First-principles data

crystal	space group	case	method	result
trigonal HfNbCAs	P-3m1	-	r²SCAN	volume 15.0 Å³ per atom
orthorhombic iron(III) selenide	Pmmn	-	r²SCAN	site magnetic moment (max.) 3.28 Bohr magnetons; μ_0M 0.00 T; E(lowest non-FM order) − E(FM) -452 meV per magnetic atom
tetragonal ZnIn2 (101)	I4/mcm	6.5 Å slab	PBE	DOS near E_F (about ±0.2 eV) 0.537 states/eV per atom
rhombohedral BiInSe2	R-3m	-	r2SCAN+rVV10	calculated band gap 0.06 eV
Pa5Sb4	P63/mcm	-	r2SCAN+rVV10	formation energy per atom -0.59 eV per atom
monoclinic SrMnF5	C2/c	-	r2SCAN+U	calculated density 3.50 g/cm3; formation energy with respect to competing phases -14 meV/atom
Li4La3Ge4	Immm	-	r²SCAN	B_0 57 GPa
monoclinic Pb2GaNbO6	C2	spin-restricted	r²SCAN	volume 12.8 Å³ per atom